Calculated properties

## BeS (110) deposited on Cu₂O (110)
r2SCAN+rVV10 with HSE06 band edges results
band offset VBM(film) − VBM(substrate): -1.68 eV
band offset CBM(film) − CBM(substrate): 0.443 eV